r²SCAN+rVV10 gives Y6Sb3As2Se (C2/m) a shear modulus G of 49.0 GPa, a Young's modulus of 121 GPa, a Poisson ratio (ν) of 0.23, a mass density of 5.82 g/cc, a bulk modulus of elasticity of 74.4 GPa and an A^U of 0.76.

DFT (r2SCAN) gives MgSc3N4 (Pm-3m) a shear modulus G of 121 GPa and a Young's modulus of 301 GPa.

DFT (PBEsol) predicts that Pd13Al2 (C2/m) has a shear modulus G of 53 GPa and a Young's modulus of 146 GPa.

DFT (r2SCAN) predicts that ZrMn3 (R-3m) has a shear modulus G of 69.4 GPa, a Young's modulus of 162 GPa, a Poisson ratio (ν) of 0.16, a mass density of 6.63 g/cc, a bulk modulus of elasticity of 80.1 GPa and an A^U of 0.04.

DFT (r2SCAN) gives In3Ca2Ge2 (Cmmm, orthorhombic) a shear modulus G of 20.1 GPa, a Young's modulus of 52.4 GPa, a Poisson ratio (ν) of 0.30, a mass density of 5.34 g/cc, a bulk modulus of elasticity of 43.9 GPa and an A^U of 1.4.

DFT (r2SCAN) gives Ir3Sc4 (R-3m, rhombohedral) a shear modulus G of 52.3 GPa and a Young's modulus of 139 GPa.

DFT (r2SCAN) predicts that Cu17Sc2 (P63/mmc, hexagonal) has a shear modulus G of 48 GPa and a Young's modulus of 129 GPa.

DFT (r2SCAN) predicts that ZrNbB4 (Immm) has a shear modulus G of 224 GPa, a Young's modulus of 526 GPa, a Poisson ratio (ν) of 0.17, a mass density of 6.47 g/cc, a bulk modulus of elasticity of 267 GPa and an A^U of 0.23.

DFT (r2SCAN) gives HfN (P63/mmc, hexagonal) a shear modulus G of 190 GPa, a Young's modulus of 464 GPa, a Poisson ratio (ν) of 0.22, a mass density of 13.7 g/cc, a bulk modulus of elasticity of 274 GPa and an A^U of 0.01. Experiment gives HfN (Fm-3m) a shear modulus of 141 GPa (isotropic average), a Young's modulus of 420 GPa (ceramic, 298 K, stoichiometric, porosity unknown) and a bulk modulus of 260 GPa. Experiment gives HfN (cubic, Fm-3m) a Poisson's ratio of 0.25 and a density of 13.8 g/cm³ (298 K).

r²SCAN+U gives SnMnO3 (Pnma, orthorhombic) a shear modulus G of 83.5 GPa, a Young's modulus of 217 GPa, a Poisson ratio (ν) of 0.30, a mass density of 6.41 g/cc, a bulk modulus of elasticity of 181 GPa and an A^U of 0.05. Experimentally, SnMnO3 (Pnma) has a bulk modulus of 196 GPa (perovskite, powder, isothermal, high-pressure phase, extrapolated to zero pressure, K' assumed 4, diamond anvil cell XRD).

DFT (r2SCAN) predicts that Ir2NbTaLa (I-4m2, tetragonal) has a shear modulus G of 56.4 GPa, a Young's modulus of 151 GPa, a Poisson ratio (ν) of 0.34, a mass density of 12.5 g/cc, a bulk modulus of elasticity of 156 GPa and an A^U of 0.15.

r²SCAN+rVV10 gives CdSrBaSb2 (Cmc21, orthorhombic) a shear modulus G of 21.1 GPa, a Young's modulus of 52.7 GPa, a Poisson ratio (ν) of 0.25, a mass density of 5.51 g/cc, a bulk modulus of elasticity of 32.6 GPa and an A^U of 0.91.